At the r2SCAN meta-GGA level, Pt on the Ga site (PtGa) in CGaNb2 MAX phase in P63/mmc (substitution level 1/8) (remark: doubtful) shows a substitution energy E_sub of 0.06 eV.

At the GAM level, Pd substituting for Ni (next to 3 Al, 1 Cu, 3 Ni and 4 Ti) in Ti2Ni3CuAl2 in P3m1 (1 in 12) (remark: doubtful: it includes the strain energy of another functional's geometry) shows a substitution energy E_sub of 0.26 eV.

At the GGA-PBEsol level, Si substituting for P (next to 4 Al) in In3Al3P2As4 in P3m1 (1 in 6) (remark: doubtful) shows a substitution energy E_sub of 1.94 eV.

According to optPBE-vdW, Se on the Bi site (SeBi) in BiSbSc2 in Pbcm (substitution level 1/8) (remark: doubtful: it includes the strain energy of another functional's geometry) has a substitution energy E_sub of -1.70 eV.

According to optB86b-vdW, Co substituting for Cu in Ca2Pt3Cu in R-3m (1 in 4) (remark: doubtful: it includes the strain energy of another functional's geometry) has a substitution energy E_sub of 0.47 eV.

At the optPBE-vdW level, Nb substituting for Zr (6-fold site) in Zr3AlN2 in P63/mmc (1 in 24) shows a substitution energy E_sub of 1.54 eV.

According to GGA-PBEsol, O substituting for F (site 1 of 5) in NaHf2VF11 in C2/m (1 in 22) has a substitution energy E_sub of 0.24 eV.

At the SevenNet-0 (machine-learned potential) level, Ag on the Mg site (AgMg) in MgSc2Ni intermetallic in P4/mmm (substitution level 1/8) shows a substitution energy E_sub of -0.27 eV.

According to GGA-PBEsol, Zr on the Y site (ZrY) in YRh2GaSi (yttrium rhodium gallium silicide) in P4/nmm (substitution level 1/8) (remark: doubtful) has a substitution energy E_sub of 0.78 eV.

At the r2SCAN meta-GGA level, In substituting for Mg in Mg2YPd5 in I4/mmm (1 in 8) shows a substitution energy E_sub of 0.06 eV.

At the vdW-DF2 level, Nb substituting for Ge (6-fold site) in titanite-type CaGe2O5 in C2/c (1 in 8) (remark: doubtful: it includes the strain energy of another functional's geometry) shows a substitution energy E_sub of -4.23 eV.

According to HSE06 hybrid DFT, Bi on the Ta site (BiTa) in NiTa2O6 (nickel tantalum oxide) in P42/mnm (substitution level 1/8) (remark: doubtful: it includes the strain energy of another functional's geometry) has a substitution energy E_sub of 8.27 eV.

According to GGA-PBEsol, Cr on the Pd site (CrPd) in L12 Cu3Pd in Pm-3m (substitution level 1/8) has a substitution energy E_sub of 1.50 eV.

At the r2SCAN+SOC level, Ta on the Ti site (TaTi) in CGaTi2 MAX phase (substitution level 1/16) shows a substitution energy E_sub of 0.24 eV.

At the mBEEF level, Zr on the Sc site (ZrSc) in Mg2ScTaO6 (magnesium scandium tantalum oxide) in R3 (substitution level 1/4) (remark: doubtful: it includes the strain energy of another functional's geometry) shows a substitution energy E_sub of 2.02 eV.

At the HSE06 hybrid DFT level, Bi substituting for Cd (site 1 of 2) in CdZnS2 in Cm (1 in 8) (remark: doubtful: it includes the strain energy of another functional's geometry) shows a substitution energy E_sub of 2.71 eV.

At the r2SCAN+SOC level, Cd substituting for Ag (4-fold site) in Sr2Ag3ZnAl4 in C222 (1 in 9) (remark: doubtful: it includes the strain energy of another functional's geometry) shows a substitution energy E_sub of 0.06 eV.

At the HSE06 hybrid DFT level, Zn substituting for Fe (site 2 of 2) in MnFe6Ge in P-6m2 (1 in 18) (remark: doubtful) shows a substitution energy E_sub of -0.22 eV.

According to GGA-PBEsol, P substituting for Se in CaYSe2 in R-3m (1 in 14) has a substitution energy E_sub of 0.38 eV.

According to GGA-PBEsol, Zn on the Mg site (ZnMg) (site 1 of 2) in Mg3Sc9O2 (magnesium scandium oxide) in P-3m1 (substitution level 1/6) has a substitution energy E_sub of -0.66 eV.

At the r2SCAN+D3(BJ)-ATM level, Li on the Pd site (LiPd) in CaPd4Sn2 intermetallic in I4/mcm (substitution level 1/16) (remark: doubtful: it includes the strain energy of another functional's geometry) shows a substitution energy E_sub of 0.02 eV.

According to HSE06 hybrid DFT, substitutional K (KBi) in Bi-I (substitution level 1/32) has a substitution energy E_sub of 0.38 eV.

At the r2SCAN meta-GGA level, Sb substituting for Nb in Nb4O5 in P42/nmc (1 in 16) shows a substitution energy E_sub of 4.29 eV.

According to r2SCAN+SOC, Cu on the Zn site (CuZn) in Sr4Zn intermetallic in I4/mmm (substitution level 1/5) has a substitution energy E_sub of 0.61 eV.

According to r2SCAN+rVV10, Ir substituting for Cu in CuPN2 in I-42d (1 in 10) has a substitution energy E_sub of 3.88 eV.

According to r2SCAN meta-GGA, Sn on the Sb site (SnSb) in Ca2Pd3Sb (calcium palladium antimonide) in P63/mmc (substitution level 1/6) has a substitution energy E_sub of 0.37 eV.

According to HSE06 hybrid DFT, Nb on the Ti site (NbTi) (next to 8 Ru) in Ti4MoRu3 intermetallic in P4/mmm (substitution level 1/16) has a substitution energy E_sub of 0.77 eV.

According to HSE06 hybrid DFT, Sb on the Ge site (SbGe) in AgCuGeHgTe4 in I-4 (substitution level 1/4) has a substitution energy E_sub of 0.82 eV.

At the r2SCAN meta-GGA level, In on the Pb site (InPb) in scrutinyite (O2Pb) (substitution level 1/8) shows a substitution energy E_sub of -0.24 eV.

According to MACE-MPA-0 (machine-learned potential), Bi on the Te site (BiTe) in Hf3S5Te in P3m1 (substitution level 1/4) (remark: doubtful: it includes the strain energy of another functional's geometry) has a substitution energy E_sub of 1.07 eV.

At the PET-OMat-S (machine-learned potential) level, S substituting for I (site 2 of 2) in Na2GaI3 in Immm (1 in 27) shows a substitution energy E_sub of 0.70 eV.

At the PET-OMat-S (machine-learned potential) level, K on the Ce site (KCe) in CeNi2Al3 intermetallic in P6/mmm (substitution level 1/6) shows a substitution energy E_sub of 3.48 eV.